When chalcopyrite CuGaS2 is calculated with r²SCAN, the unit cell volume (16 atoms) is 297.0 Å³.
We ran GAM on SrO2 (Cmcm) and found that its unit cell volume (Z = 4) is 216.1 Å³.
We ran r²SCAN on La2HfScGa4 (#123) and found that its unit cell volume (Z = 1) is 177.5 Å³.
When Cs2AuRhF6 (#225) is calculated with LDA+U, the unit cell volume (Z = 4) is 645.9 Å³.